| crystal | space group | functional | unit cell volume [Å³] | number of atoms in the cell |
|---|---|---|---|---|
| Cs$_2$I$_9$LiPb$_3$ | No. 164 | DFT (PBE) | 777.7 | 15 |